rammelsbergite (nickel diarsenide) (space group Pnnm) was studied in r²SCAN (remark: without LO-TO splitting), where its highest zone-center phonon frequency equals 293 cm-1.
La₄Ga₆O₁₅ (space group Ima2) was studied in TASK, where its calculated excess of the least direct gap over the band gap in TASK equals 0.00 eV.
Within r²SCAN, Y₂CoPt₃Ga₄ (space group P-4m2) is found to have a states at the Fermi level of 0.58 per eV per atom.
The V_Cd defect in wurtz-stannite Cu₂CdSiSe₄ (defect formation energy minimized over growth conditions) was studied in r²SCAN with HSE06 band edges (remark: further charges may be stable), where its formation energy with Fermi level at valence band top (charge -1) equals 2.02 eV and its formation energy with Fermi level at valence band top (charge -2) equals 2.32 eV.
Within HSE, Na₂PaSnTe₄ (space group P2/m) is found to have a calculated band gap of 1.0 eV.
Ti on Hf's site in Hf3TiO8 (space group I-42m) (site 4d at 0 0.5 0.25) was studied in r²SCAN with HSE06 band edges (remark: further charges may be stable), where its relaxation energy (hole capture at charge -1) equals 0.93 eV, its mean phonon energy (hole capture at charge -1) equals 72 meV, its lower bound on the Huang Rhys factor (hole capture at charge -1) equals 12.9 and its emission width at 300 K (hole capture at charge -1) equals 0.65 eV.
AlB2-type tantalum diboride (space group P6/mmm) (uniaxial strain ∥ [11-20]: -2%) was studied in r²SCAN, where its density of states within about 0.2 eV of the Fermi level equals 0.330 states/eV per atom, its mean Fermi velocity equals 8.981 10⁵ m/s, its energy relative to the unstrained cell equals 6.527 meV/atom and its uniaxial stress, positive in tension equals -11.98 GPa.
A (10-11)-oriented surface of Y₂Ir₃Al (space group R-3m) (outermost layer Y, subsurface Ir₂Al) was studied in r²SCAN, where its work function equals 2.2 eV.
Within r²SCAN, half-Heusler ErNiSb (space group F-43m) is found to have an elastic constant (C11) of 214 GPa, an elastic constant (C12) of 48.6 GPa and an elastic constant (C44) of 57.4 GPa.
ErZn₁₂/CdTe (110) was studied in r²SCAN, where its interface energy equals 0.59 J/m².
Within r²SCAN, Li₂Y₂Ge₃ (space group Cmcm) is found to have a plasma frequency of 2.24 eV, a rms Fermi velocity of 4.19 ×10⁵ m/s, a resistivity times mean free path of 44.4 ×10⁻¹⁶ Ω m², a lowest plasma frequency of 1.42 eV, a highest plasma frequency of 2.62 eV and a resistivity times mean free path along best axis of 32.5 ×10⁻¹⁶ Ω m².
Al₂CS (space group P-4m2) was studied in AK13, where its mean electronic relative permittivity equals 5.955 and its long-wavelength refractive index (mean over directions) equals 2.440.
Within r²SCAN, Ca₂FeIr₃Si₄ (space group P-4m2) is found to have a largest spin moment within a sphere of 2.07 μB.
BaMn₂Ge₂ (space group I4/mmm) was studied in r²SCAN, where its elastic constant (C11) equals 131 GPa, its elastic constant (C12) equals 15.9 GPa, its elastic constant (C13) equals 34.2 GPa, its elastic constant (C33) equals 89.3 GPa, its elastic constant (C44) equals 54.4 GPa and its elastic constant (C66) equals 40.1 GPa.
Within r²SCAN+U, Cr4O(PO4)2 (space group P21/c) is found to have a net magnetic moment of 0.0 μB/atom.
LaMg₆Sn₆ (space group Immm) was studied in r²SCAN, where its nearest neighbours (Sn–Sn) equals 2.86 Å, its nearest neighbours (Mg–Sn) equals 2.89 Å and its nearest neighbours (La–Sn) equals 3.24 Å.